First-principles data

ZrPt8 (space group I4/mmm) (on the lattice of WPt8) was studied in r2SCAN (remark: without LO-TO splitting), where its top optical phonon equals 220 cm⁻¹.